Computed values

Be2Si2AsP3 (C2) by r2SCAN meta-GGA -> distance between the nearest beryllium and phosphorus atoms 2.17 angstrom, distance between the nearest beryllium and arsenic atoms 2.24 angstrom, distance between the nearest silicon and phosphorus atoms 2.25 angstrom